With HSE06 hybrid DFT, we obtain for triclinic Co(O2)F4 in P-1, no. 2 a highest Co on-site moment magnitude within atom-centered spheres of 2.95 μB and a highest O on-site moment magnitude within atom-centered spheres of 0.37 μB.
Calculations on orthorhombic Sr4GaMoO8 in Cmmm, no. 65 with HSE06 hybrid DFT yield a highest Mo on-site moment magnitude within atom-centered spheres of 0.50 μB.
With HSE06 hybrid DFT, we obtain for tetragonal copper cobaltite (CuCo2O4) in I41/amd, no. 141 a highest Cu on-site moment magnitude within atom-centered spheres of 0.75 μB.
Calculations on monoclinic Cu3GaF8 in C2, no. 5 with HSE06 hybrid DFT yield a highest Cu on-site moment magnitude within atom-centered spheres of 0.81 μB.
Calculations on triclinic CuIn2SeS3 in P1, no. 1 with HSE06 hybrid DFT yield a highest Cu on-site moment magnitude within atom-centered spheres of 0.48 μB and a highest Se on-site moment magnitude within atom-centered spheres of 0.12 μB.
Calculations on triclinic La5NiRe3O16 in P-1, no. 2 with HSE06 hybrid DFT yield a highest Ni on-site moment magnitude within atom-centered spheres of 1.71 μB and a highest Re on-site moment magnitude within atom-centered spheres of 0.86 μB.
With HSE06 hybrid DFT, we obtain for rhombohedral Y6TcO12 in R-3, no. 148 a highest Tc on-site moment magnitude within atom-centered spheres of 0.57 μB.
Calculations on orthorhombic ScCo2CP in Cmcm, no. 63 with HSE06 hybrid DFT yield a highest Co on-site moment magnitude within atom-centered spheres of 0.74 μB.
Calculations on monoclinic NaCaMnBr5 in C2/c, no. 15 with HSE06 hybrid DFT yield a highest Mn on-site moment magnitude within atom-centered spheres of 4.43 μB.
Calculations on trigonal RaRh2O6 in P-31m, no. 162 with HSE06 hybrid DFT yield a highest Rh on-site moment magnitude within atom-centered spheres of 0.81 μB.
Calculations on LiMnVF6 in P321 with HSE06 hybrid DFT yield a highest Mn on-site moment magnitude within atom-centered spheres of 4.26 μB and a highest V on-site moment magnitude within atom-centered spheres of 1.53 μB.
With HSE06 hybrid DFT, we obtain for orthorhombic CuNiPdO4 in Imma, no. 74 a highest Ni on-site moment magnitude within atom-centered spheres of 1.65 μB and a highest Cu on-site moment magnitude within atom-centered spheres of 0.70 μB.
Calculations on trigonal Ag2FeGaO4 in P-3m1, no. 164 with HSE06 hybrid DFT yield a highest Fe on-site moment magnitude within atom-centered spheres of 4.04 μB and a highest O on-site moment magnitude within atom-centered spheres of 0.28 μB.
Calculations on rhombohedral Cs2MnCr3F12 in R-3m, no. 166 with HSE06 hybrid DFT yield a highest Mn on-site moment magnitude within atom-centered spheres of 4.27 μB and a highest Cr on-site moment magnitude within atom-centered spheres of 2.69 μB.
Calculations on tetragonal Cs2RbCr2Cl7 in I4/mmm, no. 139 with HSE06 hybrid DFT yield a highest Cr on-site moment magnitude within atom-centered spheres of 3.50 μB.
Calculations on MgMn5Cl12 in C2/m with HSE06 hybrid DFT yield a highest Mn on-site moment magnitude within atom-centered spheres of 4.51 μB.
Calculations on monoclinic Mn4SnO8 in C2/m, no. 12 with HSE06 hybrid DFT yield a highest Mn on-site moment magnitude within atom-centered spheres of 3.35 μB.
With HSE06 hybrid DFT, we obtain for Sr2RhO3 in Immm a highest Rh on-site moment magnitude within atom-centered spheres of 0.54 μB and a highest O on-site moment magnitude within atom-centered spheres of 0.24 μB.
With HSE06 hybrid DFT, we obtain for monoclinic Na2MnCr2O6 in C2/m, no. 12 a highest Mn on-site moment magnitude within atom-centered spheres of 2.69 μB and a highest Cr on-site moment magnitude within atom-centered spheres of 2.43 μB.